Computed values

O3PbTi (No. 15), titanium vacancy defect (v_Ti), 4e (0, 0.7, 0.25)
functional: r2SCAN with HSE06 band edges
zero phonon line (electron capture at charge -1): 2.42 eV
relaxation energy (electron capture at charge -1): 1.73 eV

wurtzite-derived Mg2N3Sb
functional: HSE06
lattice thermal conductivity along a at 300 K by the Boltzmann equation in HSE06: 38.06 W/(m K)
lattice thermal conductivity along b at 300 K by the Boltzmann equation in HSE06: 38.87 W/(m K)
lattice thermal conductivity along c at 300 K by the Boltzmann equation in HSE06: 48.16 W/(m K)
free path beyond which half of the heat is carried at 300 K by the Boltzmann equation in HSE06: 295.2 nm
mean lattice thermal conductivity with one isotope of each element at 300 K by the Boltzmann equation in HSE06: 43.17 W/(m K)
share of the heat-carrying phonons' scattering that is by four-phonon collisions at 300 K by the Boltzmann equation in HSE06: 2.3 %

Au8Rh (No. 139)
functional: r2SCAN
states at the Fermi level per eV per atom of its element (Rh 4d): 1.62
states at the Fermi level per eV per atom of its element (Au 5d): 0.16

GaPt2Ti3 (No. 123)
functional: r2SCAN
mean Bader charge (Ti): 1.29 e
mean Bader charge (Pt): -1.43 e
mean Bader charge (Ga): -1.02 e

LaPd3(111) [Pm-3m] grown on Au(111) [Fm-3m]
functional: r2SCAN+rVV10
work of separation: 2.69 J/m²
shortest distance across: 2.87 Å
contact potential: -1.55 eV

AgF8Zn3 (No. 8)
functional: r2SCAN
magnetisation: 0.073 T

Cu2PdTiZn (No. 11)
functional: r2SCAN
magnetisation: 0.045 T
spin polarisation at Fermi level: 40 %

CoRu3 (No. 187)
functional: r2SCAN
shear modulus: 161 GPa
Young's modulus: 408 GPa

Ni2RhW (No. 59)
functional: r2SCAN
field gradient Vzz (Rh): 7.41 ×10²¹ V/m²
field gradient's asymmetry (Rh): 0.59

Cr2CuO5 (No. 15)
functional: r2SCAN+U
nearest neighbours (Cr–O): 1.80 Å
nearest neighbours (Cu–O): 1.80 Å

PdCuSn2 (P21/m)
functional: r2SCAN
states at the Fermi level per eV per atom of its element (Pd 4d): 0.16
states at the Fermi level per eV per atom of its element (Cu 3d): 0.096
states at the Fermi level per eV per atom of its element (Sn 5s): 0.081
states at the Fermi level per eV per atom of its element (Sn 5p): 0.37

LaPtSb (No. 216)
functional: r2SCAN+rVV10
electron effective mass: 0.05 m_e

AsSc3 (No. 63)
functional: r2SCAN
elastic constant (C11): 140 GPa
elastic constant (C12): 43.7 GPa
elastic constant (C13): 51.5 GPa
elastic constant (C22): 117 GPa
elastic constant (C23): 49.5 GPa
elastic constant (C33): 145 GPa

Co3CuAl4 (P4/mmm)
functional: r2SCAN
formation energy: -0.47 eV/atom

Mn4O12P3 (No. 9)
functional: r2SCAN+U shifted to the HSE06 gap
refractive index at long wavelengths: 1.88
electronic permittivity: 3.52
refractive index at 589 nm: 2.14
birefringence at long wavelengths: 0.282
birefringence at 589 nm: 1.035
onset of direct absorption at 1 per μm: 1.87 eV

AlGaSe2 (No. 140), (001) in-plane biaxial strain of +1.5%, no out-of-plane cell relaxation
functional: r2SCAN
energy relative to the unstrained cell: 1.866 meV/atom
mean in-plane stress, positive in tension: 0.964 GPa

AlCoRuTa (No. 216)
functional: PBEsol+DMFT
largest lasting moment of a d shell in the paramagnet: 0.567 μB
largest instantaneous moment of a d shell: 1.482 μB

Tl3InH4S4 (P1)
functional: rVV10
remark: doubtful: the cell and its end members may not have kept one structure
energy of mixing from InHS and TlHS in the P-1 structure: -7.438 meV/atom

ZnN6 (C2), +3% uniaxial strain along [100]
functional: HSE06
computed band gap: 4.90 eV

Ba5Mg2Zn (No. 55)
functional: r2SCAN
resistivity times mean free path along worst axis: 65.1 ×10⁻¹⁶ Ω m²

Ag2GaMg5 (No. 55)
functional: r2SCAN
mean Bader charge (Mg): 1.47 e
mean Bader charge (Ag): -2.46 e
mean Bader charge (Ga): -2.42 e

In4Sn3O12 (P1), N on O's site, site 1a at 0.57 0.1 0.46
functional: r2SCAN with HSE06 band edges
remark: further charges may be stable
zero phonon line (hole capture at charge -1): 1.64 eV

amorphous Hf oxynitride with 49% N
functional: r2SCAN+rVV10
remark: a learned potential made the glass
Cahill-Pohl minimum thermal conductivity at 300 K: 0.90 W/(m K)
Cahill-Pohl minimum thermal conductivity at high temperature: 1.0 W/(m K)
longitudinal speed of sound: 4.86 km/s
transverse speed of sound: 2.50 km/s

CuK2NbS4(001) slab (No. 70), top layer K, then 2 S
functional: r2SCAN+rVV10
surface energy: 0.20 J/m2

CaThP2 (R-3m)
functional: r2SCAN+rVV10
formation energy: -1.62 eV/atom

B2O5Ti (No. 38)
functional: r2SCANh
magnetic moment: 0.00 μB/atom

La2NiRu2 (No. 71)
functional: r2SCAN
mean Bader basin volume (La): 22.2 Å³
mean Bader basin volume (Ni): 17.7 Å³
mean Bader basin volume (Ru): 21.6 Å³

C9H10O3 (No. 4)
functional: r2SCAN+rVV10
energy above hull: 180 meV/atom
cohesive energy: 4.92 eV/atom
density: 1.40 g/cm³

AlGaMgTe4 (No. 82), 600 K
functional: r2SCAN+rVV10
frequency below which heat is carried (50%): 32 cm-1
frequency below which heat is carried (90%): 70 cm-1

Ag2CdGeS4 (No. 33)
functional: r2SCAN
energy above hull: 0.0 meV/atom
cohesive energy: 3.26 eV/atom
density: 4.76 g/cm³
measured: density 4.827 g/cm³ (orthorhombic, Pna2_1, X-ray density)

BiTi2 (No. 139)
functional: r2SCAN
compliances at 0 K (S11 + S12): 8.91 1/TPa
compliances at 0 K (S13): -3.34 1/TPa
compliances at 0 K (S33): 9.49 1/TPa

Ba3Mg7Pt4 (No. 12)
functional: r2SCAN
computed band gap with spin-orbit coupling: 0.00 eV